Computed values

hexagonal K$_6$Na$_3$GaSb$_4$ (space group P6$_3$/mmc, hexagonal)
functional: r2SCAN+rVV10
elastic constant (C11): 37.7 GPa
elastic constant (C12): 11.5 GPa
elastic constant (C13): 10.3 GPa
elastic constant (C33): 38.9 GPa
elastic constant (C44): 11.0 GPa

orthorhombic Ba$_5$P$_2$OS (space group Cmc2$_1$, orthorhombic)
functional: r2SCAN+rVV10 and r2SCAN
elastic constant (C44): 13.4 GPa
elastic constant (C55): 31.8 GPa
elastic constant (C66): 24.0 GPa

monoclinic Sn$_3$Te$_2$Se (space group C2/c, monoclinic)
functional: r2SCAN+rVV10
elastic constant (C46): 23.2 GPa

orthorhombic Ba$_2$AuGe$_3$ (space group Fmmm, orthorhombic)
functional: r2SCAN
elastic constant (C11): 115 GPa
elastic constant (C12): 23.0 GPa
elastic constant (C13): 34.4 GPa
elastic constant (C22): 85.2 GPa
elastic constant (C23): 22.5 GPa
elastic constant (C33): 123 GPa

YNiSn (space group Pnma)
functional: r2SCAN
elastic constant (C11): 156 GPa
elastic constant (C12): 45.3 GPa
elastic constant (C13): 63.3 GPa
elastic constant (C22): 162 GPa
elastic constant (C23): 96.8 GPa
elastic constant (C33): 152 GPa

C15 ZrIr$_2$
functional: r2SCAN
elastic constant (C11): 405 GPa
elastic constant (C12): 196 GPa
elastic constant (C44): 156 GPa

LaAg2 (space group P6/mmm)
functional: r2SCAN
elastic constant (C11): 104 GPa
elastic constant (C12): 77.9 GPa
elastic constant (C13): 44.9 GPa
elastic constant (C33): 53.3 GPa
elastic constant (C44): 19.6 GPa

tetragonal Mg$_4$Cu$_3$ (space group I4/mmm, tetragonal)
functional: r2SCAN
elastic constant (C11): 102 GPa
elastic constant (C12): 46.6 GPa
elastic constant (C13): 49.3 GPa
elastic constant (C33): 71.4 GPa
elastic constant (C44): 60.6 GPa
elastic constant (C66): 56.1 GPa